Calculated properties

At the r2SCAN level, GePd8Sn2 in Immm, No. 71 shows a volume per atom of 16.2 Å3/atom.
According to r2SCAN+SOC, CrGeO6Ti in P42nm, No. 102 has a magnetocrystalline anisotropy coefficient of 0.10 MJ/m³ and a magnetic anisotropy ΔE of 0.055 meV per magnetic atom.
According to HSE06, ordered Ba0.5Ca0.5F2 in P4/mmm, No. 123 has a computed energy gap of 8.20 eV.
According to r2SCAN, AsLiO3 in C2/c, No. 15 has an average net Bader charge per Li atom of 0.91 e, an average net Bader charge per As atom of 2.83 e and an average net Bader charge per O atom of -1.25 e.
At the r2SCAN+rVV10 level, AlBr4K in Pnna, No. 52 shows an effective mass of holes in the a direction of 1.4 m₀, a b-axis hole effective mass of 4.4 m₀ and a c-axis hole effective mass of 6.8 m₀.
According to HSE06, the (11-20) surface of ordered Zr0.75Ti0.25As in P3m1, No. 156 (3.7 Å thick film) (remark: doubtful: it includes the strain energy of another functional's geometry) has a surface energy σ of 1.08 J/m^2.
According to r2SCAN+rVV10, cubic GeTe(111)/orthorhombic Rb2S3(110) has a W_sep of 0.379 J/m^2, a shortest nearest-neighbor distance across the interface of 2.42 angstrom and an interface dipole (ID) of 1.19 eV.
According to r2SCAN, Hf2Zr3Zn in P4/mmm has a density of states at the Fermi energy of 1.23 per eV per atom.
At the HSE06 level, the (0001) surface of Co3Ta in P63/mmc, No. 194 (8.2 Å thick film) (remark: doubtful: it includes the strain energy of another functional's geometry) shows a surface energy σ of 0.89 J/m^2.
According to r2SCAN with HSE06 band edges, a zinc-site vacancy (V_Zn) in defect chalcopyrite Ga2S4Zn in I-4, No. 82 (remark: further charges may be stable) has a zero-phonon line for electron capture in charge state -1 of 2.12 eV, a relaxation energy E_rel (electron capture, initial charge -1) of 0.31 eV, a ⟨ħω⟩ (e⁻ capture, initial q = -1) of 35 meV, a lower bound on the HR factor for electron capture at charge -1 of 8.9, a classical barrier height E_b for radiationless electron capture at defect charge -1 of 2.59 eV and an emission maximum assuming radiative electron capture by a center of charge -1 of 1.80 eV.
According to r2SCAN, the (100) surface of GdCu4In in F-43m (ending in Gd over 2 Cu) has a work function Φ of 2.80 eV.
According to r2SCAN, amorphous zinc silicon oxide (Si/(Zn+Si) = 0.3) (remark: a learned potential made the glass) has a static dielectric constant of 9.97.
At the HSE06+SOC level, a Cd0.25Mg0.75S0.875Se0.125/Ge heterostructure, coherently strained to (110)-oriented Ge shows a VBO (Cd0.25Mg0.75S0.875Se0.125 − Ge) of -2.562 eV, a computed bandgap of Cd0.25Mg0.75S0.875Se0.125 of 3.524 eV and a computed bandgap of Ge of 0.716 eV.
At the r2SCAN level, Ni3Pt in C2/m shows an orbital-resolved DOS at E_F for Ni 3d (eV⁻¹ per Ni atom) of 0.74 and an orbital-resolved DOS at E_F for Pt 5d (eV⁻¹ per Pt atom) of 0.42.
According to an optimally tuned hybrid (PBE-based), Ag2HgI2S in Cmc21, No. 36 has a tuned short-range exact-exchange mixing parameter of 40.8 % and a spread Ω of the Wannier function used in the optimal tuning of 2.77 Å².
At the HSE06 level, BiF8Sb in P21/m, No. 11 shows an ε_∞ of 2.43, an optical index n of 1.56, an optical anisotropy Δn of 0.073, a below-gap reflectance of 0.047 and an electronic polarizability of 11.0 Å³ per formula unit.
According to r2SCAN, I4Li2Sr in C2/m, No. 12 (constrained to the Li2CaI4 lattice) has a lowest q = 0 optical phonon frequency ν_opt (minus sign if imaginary) of 27.65 cm-1.
According to r2SCAN, Ti2Cu2Zn in I4/mmm has an unscreened free-electron (Drude) plasma energy of 4.71 eV, a lowest unscreened intraband plasma energy over electric-field directions of 4.30 eV, a position of the lowest plasmon resonance of 14.17 eV, a plasmonic quality factor −ε_1/ε_2 at 633 nm of 0.26, a solar absorptivity of the opaque material of 38 % and a visible light transmission (VLT) through a 10 nm film of 18 %.
According to r2SCAN, B7CoHf3 in Cmcm, No. 63 has an absorption cross section per particle volume (C_abs/V) for a small sphere immersed in water, 400 to 700 nm of 14 μm²/μm³ and an absorption cross section per particle volume (C_abs/V) for a small sphere immersed in water, 700 to 1350 nm of 5.9 μm²/μm³.
According to r2SCAN, GaNbO6Sr2 in Fm-3m, No. 225 has a compression modulus of 180 GPa.
According to r2SCAN shifted to the HSE06 gap, K3LiO6Se2 in P-3m1, No. 164 has a long-wavelength refractive index of 1.68, an ε_∞ of 2.83, a real part of the complex refractive index at 589 nm of 1.71, an optical anisotropy Δn in the long-wavelength limit of 0.115, a birefringence (λ = 589 nm) of 0.124 and an Abbe no. of 40.
At the PBEsol level, Ti substituting for Ca (11-fold site) in Ca3SiO in Imma (16.7% Ti) (remark: doubtful: the moment doesn't fit the electron count, so bands are partly filled on this k-mesh) shows a total magnetic moment per cell of 1.73 Bohr magnetons and a largest local magnetic moment (spin contribution) of 0.818 Bohr magnetons.
According to r2SCAN, GaHf4Si in P4/mcc, No. 124 has a per-atom electron population of the occupied Si(3p) states of 3.0 and a centre of gravity of the occupied Si 3p states with respect to the Fermi energy of -3.18 eV.
According to r2SCAN with HSE06 band edges, Pr on La's site in La3BeAlS7 in P63 (in the growth that favours it most) has a formation energy (E_F = E_g/2) of 0.06 eV.
At the r2SCAN level, NbSn in P213, No. 198 shows a volume per atom of 20.2 Å3/atom.
At the r2SCAN level, Ca2Ge4Rh5 in Fmmm, No. 69 shows an unscreened free-electron (Drude) plasma energy of 3.89 eV, a lowest unscreened intraband plasma energy over electric-field directions of 1.99 eV, a position of the lowest plasmon resonance of 16.92 eV, a plasmonic quality factor −ε_1/ε_2 at 633 nm of 0.18, a solar absorptivity of the opaque material of 44 % and a visible light transmission (VLT) through a 10 nm film of 35 %.
According to r2SCAN, Co4PtV in P6/mmm, No. 191 has an imaginary part of the dielectric constant due to interband transitions at 3 eV of 19 and an imaginary part of the dielectric constant due to interband transitions at 5 eV of 5.5.
At the r2SCAN level, CuInSSe in I212121, No. 24 (under uniaxial strain of -2.25% in the [001] direction) shows a lowest q = 0 optical phonon frequency ν_opt (minus sign if imaginary) of 60.73 cm-1.
At the r2SCAN level, a neutral aluminum-on-phosphorus antisite (Al_P) (site 2 of 3) in Al7AsP6 in Imm2, No. 44 (28-site supercell, all Δμ = 0 relative to the elemental phases) shows a formation energy E_f of 4.65 eV.
At the r2SCAN level, Al2CaO4 in P21/m, No. 11 shows a mean CLTE (1000 K) of 10.4 ×10⁻⁶ K⁻¹ and a mean CLTE (1300 K) of 10.6 ×10⁻⁶ K⁻¹.
At the r2SCAN+U level, BiFeIrO6 in P-31c shows a per-atom electron population of the occupied Bi(6s) states of 1.4, a centre of gravity of the occupied Bi 6s states with respect to the Fermi energy of -9.17 eV, a per-atom electron population of the occupied Bi(6p) states of 1.1, a centre of gravity of the occupied Bi 6p states with respect to the Fermi energy of -5.47 eV, a per-atom electron population of the occupied Fe(3d) states of 5.7 and a centre of gravity of the occupied Fe 3d states with respect to the Fermi energy of -6.88 eV.
According to r2SCAN+U, Cu3CoO6 in Cmmm has a G-modulus of 67.3 GPa, a Young's modulus (Y) of 180 GPa, a Poisson's ratio of 0.34, a density of 5.88 g/cm^3, an incompressibility K of 180 GPa and a universal elastic anisotropy index of 0.51.